Calculated properties

crystal, symmetry, theory, unit cell volume [Å³], number of formula units Z, volume per atom [Å³]
Hf3SnS8, I-42m, PBEsol, 482.7, 2, 20.11